{"compound": "VRuP", "space_group": "F-43m, No. 216", "method": "PET-MAD-S 1.6 (machine-learned potential)", "volume of the unit cell [Å³]": 179.5, "number of atoms in the cell": 12}
{"compound": "VS2", "space_group": "R3m", "method": "HSE06+D3(BJ)", "volume of the unit cell (hexagonal axes, 9 atoms) [Å³]": 145.7, "volume per atom [Å³]": 16.19}
{"compound": "Sn2Ge5Si", "space_group": "P3m1, No. 156", "method": "PBEsol", "volume of the unit cell [Å³]": 202.2, "number of formula units Z": 1}
{"compound": "Bi2OSe2", "space_group": "R-3m", "method": "HSE06+D3", "volume of the unit cell (hexagonal axes) [Å³]": 342.0, "number of atoms in the cell": 15}
{"compound": "Cu4CdSi2S7", "space_group": "C2", "method": "HSE06", "volume of the unit cell (Z = 2) [Å³]": 524.6}
{"compound": "Y2TiGaN", "space_group": "P4/mmm, No. 123", "method": "r2SCAN", "volume of the unit cell [Å³]": 95.20, "number of atoms in the cell": 5}
{"compound": "ThO2", "space_group": "Pnma", "method": "HSE06", "volume of the unit cell [Å³]": 163.0, "number of atoms in the cell": 12}
{"compound": "ScZn2Al", "space_group": "Amm2, No. 38", "method": "r2SCAN", "volume of the unit cell (16 atoms) [Å³]": 262.6}
{"compound": "HfPt5", "space_group": "P2/m", "method": "MACE-MPA-0 (machine-learned potential)", "volume of the unit cell (Z = 1) [Å³]": 97.04}
{"compound": "PaCo4Te", "space_group": "R3m, No. 160", "method": "r2SCAN", "volume of the unit cell (hexagonal axes) [Å³]": 277.0, "number of formula units Z": 3}
{"compound": "Sr3Hg2", "space_group": "P4/mbm, No. 127", "method": "MACE-MPA-0 (machine-learned potential)", "volume of the unit cell (Z = 2) [Å³]": 366.6, "volume per atom [Å³]": 36.66}
{"compound": "Cd3HgO4", "space_group": "Pm-3m, No. 221", "method": "HSE06", "volume of the unit cell [Å³]": 106.8, "number of atoms in the cell": 8, "volume per atom [Å³]": 13.35}